| crystal | space group | theory | formation energy per atom [eV/atom] |
|---|---|---|---|
| Fe2 Se4 Tl2 U1 | C2/m | DFT-r2SCAN | -0.74 |